Calculated properties

In2O3–SiO2–SnO2 glass (72.4 mol% In2O3, 17.2 mol% SiO2, 10.3 mol% SnO2) / r²SCAN+rVV10 (remark: a learned potential made the glass) / average Born effective charge of In 3.27 e / average Born effective charge of O -2.09 e / average Born effective charge of Si 3.29 e / average Born effective charge of Sn 4.00 e
amorphous B66Al24Ba10 oxide / r²SCAN+rVV10 (remark: a learned potential made the glass) / average Born effective charge of Al 2.74 e / average Born effective charge of B 2.15 e / average Born effective charge of Ba 2.63 e / average Born effective charge of O -1.61 e
amorphous As5Se51S44 / r²SCAN+rVV10 (remark: a learned potential made the glass) / average Born effective charge of As 1.67 e / average Born effective charge of S -0.22 e / average Born effective charge of Se 0.05 e
amorphous Ge36Te35Se29 / r²SCAN+rVV10 (remark: a learned potential made the glass) / average Born effective charge of Ge 2.19 e / average Born effective charge of Se -1.62 e / average Born effective charge of Te -0.91 e
Ge16Sb13Se71 glass (at.%) / r²SCAN+rVV10 (remark: a learned potential made the glass) / average Born effective charge of Ge 2.49 e / average Born effective charge of Sb 2.77 e / average Born effective charge of Se -1.06 e
Al2O3–HfO2–Y2O3 glass (30.9 mol% Al2O3, 52.9 mol% HfO2, 16.2 mol% Y2O3) / r²SCAN+rVV10 (remark: a learned potential made the glass) / average Born effective charge of Al 2.88 e / average Born effective charge of Hf 4.69 e / average Born effective charge of O -2.22 e / average Born effective charge of Y 3.74 e
Al2O3–SiO2 glass (81.8 mol% Al2O3, 18.2 mol% SiO2) / r²SCAN+rVV10 (remark: a learned potential made the glass) / average Born effective charge of Al 2.78 e / average Born effective charge of O -1.82 e / average Born effective charge of Si 3.17 e